{"compound": "Pt-Au compound PtAu2", "space_group": "C2/m", "system": "+1.2% uniaxial deformation along [100]", "method": "AM05", "electronic DOS in a window of about ±0.2 eV centered on the Fermi energy [states/eV per atom]": 0.511}
{"compound": "titanium sulfide (Ti2S)", "space_group": "P63/mmc", "system": "at the lattice parameters of Hf2S", "method": "HSE12", "electronic DOS in a window of about ±0.2 eV centered on the Fermi energy [states/eV per atom]": 0.454}
{"compound": "TiNi2Au", "space_group": "P4/mmm", "method": "DFT (LDA)", "electronic DOS in a window of about ±0.2 eV centered on the Fermi energy [states/eV per atom]": 1.457, "mean Fermi speed [10⁵ m/s]": 1.621}
{"compound": "ordered CdS0.2Se0.8", "space_group": "I4/mmm", "method": "DFT-PBEsol", "electronic DOS in a window of about ±0.2 eV centered on the Fermi energy [states/eV per atom]": 0.276}
{"compound": "Ta-Mo compound TaMo2", "space_group": "P4/mmm", "system": "(110) surface plane, film 4.5 angstroms in thickness", "method": "HISS", "electronic DOS in a window of about ±0.2 eV centered on the Fermi energy [states/eV per atom]": 0.843}
{"compound": "BaIrGeO6", "space_group": "P312", "method": "PBEsol+SOC", "electronic DOS in a window of about ±0.2 eV centered on the Fermi energy [states/eV per atom]": 0.443, "maximum local spin moment [μB]": 0.678, "max. abs. orbital moment on a single atom [μB]": 0.179}
{"compound": "Ti-Mo compound Ti3Mo4", "space_group": "I4/mmm", "system": "(001)-plane biaxial strain: +1.6%, cell clamped out of plane", "method": "HSEsol", "electronic DOS in a window of about ±0.2 eV centered on the Fermi energy [states/eV per atom]": 0.730, "E(ε) − E(0) [meV/atom]": 11.42, "mean in-plane stress (negative in compression) [GPa]": 7.222}
{"compound": "TiFePt2", "space_group": "I4/mmm", "method": "DFT-HSE06", "electronic DOS in a window of about ±0.2 eV centered on the Fermi energy [states/eV per atom]": 0.322, "spin polarization P close to the Fermi level [%]": -5.54, "Hill-averaged shear modulus GH [GPa]": 105.5, "VRH Young's modulus [GPa]": 271.6, "elastic stiffness constant C11 [GPa]": 298.4, "elastic stiffness constant C12 [GPa]": 181.9}
{"compound": "Mo-Ga compound Mo3Ga2", "space_group": "P4/mbm", "method": "SOGGA11", "electronic DOS in a window of about ±0.2 eV centered on the Fermi energy [states/eV per atom]": 0.765}
{"compound": "TiNb", "space_group": "I4/mmm", "system": "(110) surface, 11.4 Å film", "method": "DFT-PBEsol", "electronic DOS in a window of about ±0.2 eV centered on the Fermi energy [states/eV per atom]": 1.455}
{"compound": "TaPt2S3Se3", "space_group": "P3m1", "method": "rVV10", "electronic DOS in a window of about ±0.2 eV centered on the Fermi energy [states/eV per atom]": 0.281, "Hill-averaged shear modulus GH [GPa]": 26.82, "VRH Young's modulus [GPa]": 67.60, "elastic stiffness constant C11 [GPa]": 144.7, "elastic stiffness constant C12 [GPa]": 45.08, "elastic stiffness constant C13 [GPa]": 25.61}
{"compound": "Mn4GaC2As", "space_group": "P-6m2", "system": "at 4.5 GPa", "method": "mTASK", "electronic DOS in a window of about ±0.2 eV centered on the Fermi energy [states/eV per atom]": 0.343, "spin polarization P close to the Fermi level [%]": 14.85, "maximum local spin moment [μB]": 3.109}
{"compound": "Ir3Pt2Al5", "space_group": "P4/mmm", "system": "+1% biaxial strain in the (001) plane", "method": "DFT-PBEsol", "electronic DOS in a window of about ±0.2 eV centered on the Fermi energy [states/eV per atom]": 0.264, "mean in-plane stress (negative in compression) [GPa]": 1.922}
{"compound": "Sc-Ta-Pt-Ga compound ScTaPt4Ga2", "space_group": "P-6m2", "method": "DFT-HSE06", "electronic DOS in a window of about ±0.2 eV centered on the Fermi energy [states/eV per atom]": 0.348}
{"compound": "Ag-Al compound AgAl7", "space_group": "P-1", "method": "DFT-PBEsol", "electronic DOS in a window of about ±0.2 eV centered on the Fermi energy [states/eV per atom]": 0.348}
{"compound": "Sr-Ti-Pt-Ga compound SrTiPt2Ga", "space_group": "I-4m2", "system": "-1.5% equibiaxial strain in (001)", "method": "LAK", "electronic DOS in a window of about ±0.2 eV centered on the Fermi energy [states/eV per atom]": 0.896, "E(ε) − E(0) [meV/atom]": 4.276, "mean in-plane stress (negative in compression) [GPa]": -2.183}
{"compound": "V-Fe compound V3Fe", "space_group": "Pm-3n", "method": "AM05", "electronic DOS in a window of about ±0.2 eV centered on the Fermi energy [states/eV per atom]": 0.793}
{"compound": "ZrNbC2", "space_group": "R3m", "method": "DFT-PBEsol", "electronic DOS in a window of about ±0.2 eV centered on the Fermi energy [states/eV per atom]": 0.520, "mean Fermi speed [10⁵ m/s]": 2.918, "Hill-averaged shear modulus GH [GPa]": 108.3, "VRH Young's modulus [GPa]": 285.1, "elastic stiffness constant C11 [GPa]": 448.5, "elastic stiffness constant C12 [GPa]": 147.4, "lab value": "Zr0.5Nb0.5C (alloy, Fm-3m): Young's modulus = 451 GPa (before irradiation)"}
{"compound": "lanthanum platinum palladium phosphide (La2PtPdP2)", "space_group": "P-6m2", "method": "mBEEF", "electronic DOS in a window of about ±0.2 eV centered on the Fermi energy [states/eV per atom]": 0.283}
{"compound": "Au-Cu-In compound AuCu2In", "space_group": "P4/mmm", "method": "vdW-DF", "electronic DOS in a window of about ±0.2 eV centered on the Fermi energy [states/eV per atom]": 0.264, "mean Fermi speed [10⁵ m/s]": 11.88}
{"compound": "strontium copper nitride (Sr2CuN2)", "space_group": "I4/mmm", "method": "PBEsol+SOC", "electronic DOS in a window of about ±0.2 eV centered on the Fermi energy [states/eV per atom]": 0.750}
{"compound": "Ir-Ni compound IrNi2", "space_group": "I4/mmm", "system": "(001) surface plane, film 5.1 angstroms in thickness", "method": "DFT-r2SCAN", "remark": "doubtful", "electronic DOS in a window of about ±0.2 eV centered on the Fermi energy [states/eV per atom]": 1.824}
{"compound": "ZnLa3O", "space_group": "Pm-3m", "system": "on the lattice of MgLa3O", "method": "DFT-HSE06", "remark": "doubtful", "electronic DOS in a window of about ±0.2 eV centered on the Fermi energy [states/eV per atom]": 0.571}
{"compound": "tantalum disulfide (TaS2)", "space_group": "R-3m", "system": "-1.6% equibiaxial strain in (0001)", "method": "r²SCAN+D3(BJ)", "electronic DOS in a window of about ±0.2 eV centered on the Fermi energy [states/eV per atom]": 0.455, "mean Fermi speed [10⁵ m/s]": 5.662, "E(ε) − E(0) [meV/atom]": 6.701, "mean in-plane stress (negative in compression) [GPa]": -3.551}